Calculated properties

[HSEsol] chalcopyrite ZnGeSb₂: net magnetic moment μ = 0.00 μ_B/atom
[HSE06] antiperovskite Mn3InN [Pm-3m]: DOS within ~0.2 eV of EF = 0.233 states/eV per atom, DOS spin polarization near EF = 53.78 %, largest atomic spin magnetic moment = 4.111 Bohr magnetons
[r²SCAN+rVV10 with HSE06 band edges] barium telluride BaTe₃ [#113], Hᵢ (remark: further charges may be stable): (-/+) transition level above the valence band = 0.91 eV, (-/+) transition level below the conduction band = 0.58 eV
[GGA-PBEsol] BaAuNaTeSe [#3]: me* = 0.46 m_0
[r²SCAN+U+rVV10] thallium strontium manganese chloride TlSrMnCl₅ [#15]: ΔHf = -1.90 eV atom⁻¹
[r²SCAN+rVV10] PtSbI [Pmmn]: ΔHf = -0.37 eV atom⁻¹
[r²SCAN] HfCu6Zn5 [Cmmm]: resistivity–mean free path product along the worst axis = 26.3 ×10⁻¹⁶ Ω m²
[r²SCAN] Y2ZrRh3 [P-3m1]: hyperbolic spectral bandwidth Δ(ħω) = 0.00 eV, ⟨ε2^inter⟩ (800–2500 nm) = 30
[HSE06] terbium silver selenide TbAgSe₂ [#109] (remark: 4f levels left out): calculated bandgap energy = 1.45 eV
[r²SCAN] potassium lead tin phosphide K₂PbSnP₂ [#156]: ΔHf = -0.43 eV atom⁻¹
[r²SCAN] Sc-Ni-Zn compound Sc₈NiZn₂ [#12]: maximum spin moment within an atomic sphere = 0.56 Bohr magnetons
[r²SCAN] Co-Pt compound Co₃Pt₄ [#139]: lowest formation energy of an AB + BA antisite defect pair = -0.03 eV
[r²SCAN with HSE06 band edges] Tm₃B₅O₁₂ [#53], F(O), site 4h at 0 0.24 0.93: emission bandwidth at 300 K for hole capture by a center of charge -1 = 0.94 eV
[r²SCAN] TiCuSn2 [P4/nmm]: wavelength of the dip in reflectivity = 490 nm, reflectance at the dip minimum = 54 %
[r²SCAN+rVV10+SOC] TaHfS₂Se₂ [#12], atomically thin sheet, 1 layer: energy of cleavage = 0.34 J/m2
[r²SCAN] ZnNiC₄N₄ [#132], (100) facet, outermost layer a half layer of Zn, subsurface 2 N, from the bulk band edges: surface ionization energy = 7.07 eV
[r²SCAN] Ba₂SiB₂F₁₄ [#146], (0001) facet: specific surface energy = 0.27 J/m2
[r²SCAN+SOC] cesium palladium fluoride Cs₂PdF₆ [#225], mobile holes (h⁺) (remark: The holes are so heavy that they may hop rather than move in bands, which the calculation assumes): S (300 K, doping 1e+18 cm⁻³) = 796 μV/K, S (300 K, doping 1e+19 cm⁻³) = 598 μV/K, S (300 K, doping 1e+20 cm⁻³) = 400 μV/K, S (300 K, doping 1e+21 cm⁻³) = 201 μV/K
[LDA] CsAlBiH [P3m1]: single-crystal elastic constant C33 = 35.90 GPa, single-crystal elastic constant C44 = 18.87 GPa, ν_VRH = 0.246, isotropic aggregate VP = 3.088 km s⁻¹, polycrystalline transverse sound velocity = 1.791 km s⁻¹, Debye temperature from elastic constants = 194.8 K
[PET-OMat-S (machine-learned potential)] Ti-Mn-Mo compound TiMn₄Mo₅ [#123]: compression modulus = 189 GPa
[r²SCAN] scandium niobium boride Sc₇NbB₁₆ [#191]: density ρ = 4.07 g/cm³, energy above the lowest-energy combination of other phases = -2 meV per atom, cohesive energy (E_coh) = 6.48 eV atom⁻¹, DOS at EF = 0.24 per eV per atom
[G0W0 from r²SCAN] MoON [#109]: G0W0 quasiparticle lifetime of electrons 2 eV above the Fermi level = 1.8 fs, G0W0 electron inelastic mean free path at 2 eV = 0.5 nm, G0W0 electron inelastic mean free path at 5 eV = 0.4 nm
[the study of adsorption in HSE06+D4 (starting from r²SCAN's structures)] lithium iridium oxide Li₂IrO₃ [#15], (101) facet: HSE06-D4 adsorption energy of CO = -2.27 eV
[WC+SOC] CsKBr2 [Fm-3m] (remark: doubtful): hole effective mass (harmonic mean over directions) = 1.116 m_0
[r²SCAN] long-period superstructure ε-SnCu₃, v(Cu)⁰, site 8g at 0.25 0.88 0.25, Cu-rich: E_f (unrelaxed) = 0.45 eV, change in total magnetization = 0.0 Bohr magnetons
[r²SCAN+U] yttrium manganese tin oxide Y₂MnSnO₆ [#146]: effective mass of electrons in the (001) plane = 0.48 m_0, effective mass of electrons along the crystallographic c axis = 0.42 m_0
[r²SCAN] hexagonal ZnRbF₃ [#194], at 300 K: median mean free path Λ of thermal energy carriers = 14 nm, median heat-carrier speed = 2.4 km s⁻¹, median phonon scattering time for heat-carrying modes = 5.2 ps
[r²SCAN] Y3MgIn2 [Cmmm]: reflectivity for light of wavelength 450 nm = 58 %, reflectivity for light of wavelength 550 nm = 59 %, reflectivity for light of wavelength 633 nm = 59 %, reflectivity for light of wavelength 650 nm = 59 %
[HSE06, as a correction to r²SCAN+rVV10] Ag2CdGeS4 [Pmn21], (010) surface: surface HSE06-calculated ionization energy (IE) = 6.12 eV, depth of the HSE06 conduction band minimum below the vacuum level = 4.33 eV
[r²SCAN with HSE06 band edges] MgGaF5 [C2221], Li on Mg's site, in the growth that favours it most (remark: further charges may be stable): formation energy at the VBM for charge state 0 = 0.85 eV, formation energy at the VBM for charge state -1 = 3.99 eV
[HSE06+SOC] tantalum nickel selenide Ta₂NiSe₇ [#12], electron carriers: S (300 K, doping 1e+18 cm⁻³) = -7 μV/K, S (300 K, doping 1e+19 cm⁻³) = -7 μV/K, S (300 K, doping 1e+20 cm⁻³) = -8 μV/K, S (300 K, doping 1e+21 cm⁻³) = -24 μV/K
[HSE06] CdHg5S4Te2 [P3m1]: calculated bandgap energy = 0.00 eV